Simulation summary

S1 Sb1 Sn4 Te2 (P2/m) by r2SCAN+rVV10 -> ρλ along the worst axis 23.2 ×10⁻¹⁶ Ω m²
Nb1 Ru2 Y2 (001) (Immm), outermost layer Y, subsurface NbRu₂ by r2SCAN -> γ_surf 1.51 J/m^2
ScSi on CdS(0001) by r2SCAN -> interfacial energy -1.21 J/m^2
Ag2 Hg1 Pd4 Zn1 (Pmma), SL with (m, n) = (2, 2) by PBEsol -> ΔE_f -0.24 eV atom⁻¹
Si8 Ta1 W3 (C2/m), [001]–[010] shear strain: +1.2% by PET-OMAD-S (machine-learned potential) -> strain energy 0.970 meV atom⁻¹, tangential stress 1.860 GPa
Pd1 Pt2 Sb2 (R3̄m) by LDA (remark: doubtful: it includes the strain energy of another functional's geometry) -> ΔE_f -0.38 eV atom⁻¹
Co6 Fe2 Lu3 Ni1 (R3̄m) by PET-OMat-S (machine-learned potential) -> V/N 14.1 Å3/atom
Al1 Lu3 Te6 (R3̄) by MACE-MPA-0 (machine-learned potential) -> c44 18.73 GPa, ν_H 0.257, longitudinal acoustic velocity (polycrystalline average) 2.963 km/s, shear sound speed (polycrystalline) 1.694 km/s, θ_D from elastic constants 176.7 K
Co1 Mn1 Ta1 Ti1 (P4mm) by r2SCAN -> plasma energy 4.06 eV, rms Fermi velocity ⟨v_F²⟩^(1/2) 3.78 ×10⁵ m/s, product of resistivity and mean free path 12.2 ×10⁻¹⁶ Ω m², smallest intraband plasma frequency 3.92 eV, maximum plasma energy ħω_p 4.33 eV, ρλ product along the best axis 10.6 ×10⁻¹⁶ Ω m²
Ca2 La1 Se3 (Immm) by r2SCAN+rVV10 -> λ_dip (reflectance) 580 nm, dip reflectivity R_dip 7 %
MnGaNbO6 (P42nm) by r2SCAN+U -> energy above the ground-state hull 33 meV atom⁻¹, ρ 5.61 g/cm³
Rh3 Sr2 Zn1 (R3̄m), neutral V_{Rh}, relative to the pure elements, supercell of 24 atoms by SCAN (remark: doubtful: it includes the strain energy of another functional's geometry) -> formation energy 0.99 eV